tetragonal Sn8PbSi in I-4 (lattice fixed to that of Sn8GeSi) was studied in DFT (PBEsol), where its wavenumber of the lowest-lying optical phonon at the Brillouin zone centre (negative if imaginary) equals 38.75 cm^-1.
Within DFT (r2SCAN), monoclinic Mo5Al in C2/m is found to have a mean atoms-in-molecules (AIM) basin volume for Mo of 16.5 Å³ and a mean atoms-in-molecules (AIM) basin volume for Al of 10.3 Å³.